LiGaCr4Se8 (space group F-43m) by r²SCAN => elastic constant (C11) 96.5 GPa, elastic constant (C12) 49.9 GPa, elastic constant (C44) 38.5 GPa
Pd3Se4 (space group No. 12) by r²SCAN => elastic constant (C46) 4.7 GPa
NdP3O9·3H2O (space group No. 174) by r²SCAN => elastic constant (C11) 68.3 GPa, elastic constant (C12) 8.0 GPa, elastic constant (C13) 41.4 GPa, elastic constant (C33) 151 GPa, elastic constant (C44) 12.7 GPa
2H delafossite CuInO2 by r²SCAN => elastic constant (C11) 190 GPa, elastic constant (C12) 81.0 GPa, elastic constant (C13) 110 GPa, elastic constant (C33) 349 GPa, elastic constant (C44) 19.0 GPa
MnFe3B4 (space group Pmm2) by r²SCAN => elastic constant (C44) 196 GPa, elastic constant (C55) 185 GPa, elastic constant (C66) 209 GPa
SnPO4 (space group No. 14) by r²SCAN => elastic constant (C11) 96.4 GPa, elastic constant (C12) 14.5 GPa, elastic constant (C13) 36.4 GPa, elastic constant (C22) 87.3 GPa, elastic constant (C23) 56.4 GPa, elastic constant (C33) 145 GPa
Nd2WO6 (space group No. 19) by r²SCAN => elastic constant (C11) 214 GPa, elastic constant (C12) 95.0 GPa, elastic constant (C13) 106 GPa, elastic constant (C22) 206 GPa, elastic constant (C23) 86.9 GPa, elastic constant (C33) 200 GPa
CeAsO3 (space group No. 14) by r2SCAN+U => elastic constant (C44) 44.4 GPa, elastic constant (C55) 56.8 GPa, elastic constant (C66) 48.2 GPa, elastic constant (C15) 9.1 GPa, elastic constant (C25) -5.6 GPa, elastic constant (C35) 15.3 GPa
BaLaAgSeS2 (space group No. 63) by r2SCAN+rVV10 (remark: elastically unstable) => elastic constant (C44) -14.3 GPa, elastic constant (C55) 26.4 GPa, elastic constant (C66) 36.2 GPa
Sc3Ni4Zn2 (space group C2/m) by r²SCAN => elastic constant (C44) 54.2 GPa, elastic constant (C55) 21.9 GPa, elastic constant (C66) 39.2 GPa, elastic constant (C15) -3.4 GPa, elastic constant (C25) 12.0 GPa, elastic constant (C35) -3.2 GPa
Mg14SnSb (space group P-6m2) by r²SCAN => elastic constant (C11) 74.2 GPa, elastic constant (C12) 33.7 GPa, elastic constant (C13) 22.8 GPa, elastic constant (C33) 81.6 GPa, elastic constant (C44) 15.1 GPa
Bi(NO3)3 (space group No. 14) by r2SCAN+rVV10 => elastic constant (C44) 5.5 GPa, elastic constant (C55) 8.7 GPa, elastic constant (C66) 9.8 GPa, elastic constant (C15) -2.5 GPa, elastic constant (C25) -3.6 GPa, elastic constant (C35) -1.0 GPa
FeCoP2 (space group No. 31) by r²SCAN => elastic constant (C44) 154 GPa, elastic constant (C55) 152 GPa, elastic constant (C66) 136 GPa
TlNdMo2O8 (space group No. 126) by r²SCAN => elastic constant (C11) 78.4 GPa, elastic constant (C12) 26.5 GPa, elastic constant (C13) 43.7 GPa, elastic constant (C33) 103 GPa, elastic constant (C44) 38.1 GPa, elastic constant (C66) 24.5 GPa
Ca2PtSn2 (space group C2/m) by r²SCAN => elastic constant (C44) 34.1 GPa, elastic constant (C55) 36.8 GPa, elastic constant (C66) 27.1 GPa, elastic constant (C15) -1.0 GPa, elastic constant (C25) 9.4 GPa, elastic constant (C35) 0.4 GPa
NbRuRhGa (space group No. 119) by r²SCAN => elastic constant (C11) 317 GPa, elastic constant (C12) 198 GPa, elastic constant (C13) 193 GPa, elastic constant (C33) 339 GPa, elastic constant (C44) 103 GPa, elastic constant (C66) 153 GPa
SmOBr (space group No. 129) by r2SCAN+rVV10 => elastic constant (C11) 151 GPa, elastic constant (C12) 44.1 GPa, elastic constant (C13) 29.7 GPa, elastic constant (C33) 21.4 GPa, elastic constant (C44) 29.4 GPa, elastic constant (C66) 57.8 GPa
Sr6IrCu (space group C2/m) by r2SCAN+rVV10 => elastic constant (C46) 0.2 GPa
CaFe4B4 (space group No. 86) by r²SCAN => elastic constant (C16) 9.0 GPa
Tb(SO4)(OH) (space group No. 14) by r²SCAN => elastic constant (C11) 154 GPa, elastic constant (C12) 55.3 GPa, elastic constant (C13) 57.7 GPa, elastic constant (C22) 95.0 GPa, elastic constant (C23) 25.7 GPa, elastic constant (C33) 144 GPa
RuIrGa2 (space group No. 225) by r²SCAN => elastic constant (C11) 399 GPa, elastic constant (C12) 160 GPa, elastic constant (C44) 108 GPa
Heusler Ru2NbGa by r²SCAN => elastic constant (C11) 413 GPa, elastic constant (C12) 171 GPa, elastic constant (C44) 126 GPa
Y3GaO (space group No. 63) by r²SCAN => elastic constant (C44) 56.6 GPa, elastic constant (C55) 63.5 GPa, elastic constant (C66) 70.4 GPa
Hf3RhIr2 (space group No. 123) by r²SCAN => elastic constant (C11) 263 GPa, elastic constant (C12) 227 GPa, elastic constant (C13) 144 GPa, elastic constant (C33) 333 GPa, elastic constant (C44) 62.5 GPa, elastic constant (C66) 64.1 GPa